{"formula": "PbC4O4", "sg": "C2/m", "xc": "r2SCAN+rVV10", "cell volume V [Å³]": 247.1, "number of atoms in the cell": 18, "volume per atom [Å³]": 13.73}
{"formula": "NaZr2Cd2C", "sg": "P-3m1", "xc": "DFT-r2SCAN", "cell volume V (6 atoms) [Å³]": 124.6}
{"formula": "P8Cl", "sg": "C2/m", "xc": "r2SCAN+rVV10", "cell volume V [Å³]": 742.0, "number of formula units Z": 4}
{"formula": "Ba3MoS6", "sg": "P1", "xc": "DFT-r2SCAN", "cell volume V (80 atoms) [Å³]": 2370, "volume per atom [Å³]": 29.62}
{"formula": "NbPt4Be3", "sg": "P4/mmm", "xc": "DFT-r2SCAN", "cell volume V (Z = 1) [Å³]": 100.0}
{"formula": "AuSnSb2", "sg": "Cmmm", "xc": "mBEEF", "cell volume V [Å³]": 200.8, "number of formula units Z": 2}
{"formula": "Ca3TiN3", "sg": "Cmcm", "xc": "SevenNet-l3i5 (machine-learned potential)", "cell volume V [Å³]": 466.0, "number of formula units Z": 4}
{"formula": "La2(CN2)3", "sg": "C2/m", "xc": "DFT-r2SCAN", "cell volume V [Å³]": 330.2, "number of atoms in the cell": 22}
{"formula": "anti-ReO3 Cu3N", "xc": "DFT (LDA)", "cell volume V (4 atoms) [Å³]": 52.05, "volume per atom [Å³]": 13.01}
{"formula": "AuInPd", "sg": "F-43m", "xc": "DFT-HSE06", "cell volume V [Å³]": 251.6, "number of formula units Z": 4}
{"formula": "AgC2N3", "sg": "Cmcm", "xc": "DFT-r2SCAN", "cell volume V (Z = 4) [Å³]": 344.0}
{"formula": "rutile VO2", "sg": "P42/mnm", "xc": "DFT (LDA)", "remark": "doubtful", "cell volume V [Å³]": 55.86, "number of atoms in the cell": 6}
{"formula": "ZnFe2F8", "sg": "C2/m", "xc": "r2SCAN+U", "cell volume V (22 atoms) [Å³]": 279.2}
{"formula": "PtSnS2Te2", "sg": "P3m1", "xc": "rVV10", "remark": "doubtful: it relaxed to a cell whose proportions differ from the given one's by over 8%", "cell volume V [Å³]": 153.8, "number of atoms in the cell": 6}
{"formula": "NaRhS2", "sg": "P-3m1", "xc": "MACE-MPA-0 (machine-learned potential)", "cell volume V (Z = 1) [Å³]": 74.42}
{"formula": "Ru2Be2Ga", "sg": "P4/mbm", "xc": "DFT-r2SCAN", "cell volume V (10 atoms) [Å³]": 110.1}